Computed values

CaFeSnP3O12 (R3c), 119Sn Mössbauer spectroscopy
functional: r²SCAN
isomer shift against CaSnO3 or SnO2 (Sn): -0.28 mm/s
quadrupole splitting (Sn): -0.03 mm/s
field gradient Vzz (Sn): 0.31 ×10²¹ V/m²
field gradient's asymmetry (Sn): 0.00

Sn2Ca3Li4N6 (C2/m), 119Sn Mössbauer spectroscopy
functional: r²SCAN
isomer shift against CaSnO3 or SnO2 (Sn): 1.04 mm/s
quadrupole splitting (Sn): -1.67 mm/s
field gradient Vzz (Sn): 18.4 ×10²¹ V/m²
field gradient's asymmetry (Sn): 0.78

Mn2VSn (Fm-3m), 119Sn Mössbauer spectrum
functional: r²SCAN
isomer shift against CaSnO3 or SnO2 (Sn): 1.32 mm/s
quadrupole splitting (Sn): 0.00 mm/s

La3AgSn (C2/m), 119Sn Mössbauer spectrum
functional: r²SCAN
isomer shift against CaSnO3 or SnO2 (Sn): 1.92 mm/s
quadrupole splitting (Sn): -0.97 mm/s

SnPdRu2Sc4 (R-3m), 119Sn Mössbauer spectroscopy
functional: r²SCAN
isomer shift against CaSnO3 or SnO2 (Sn): 1.74 mm/s
quadrupole splitting (Sn): -0.01 mm/s
field gradient Vzz (Sn): 0.121 ×10²¹ V/m²
field gradient's asymmetry (Sn): 0.00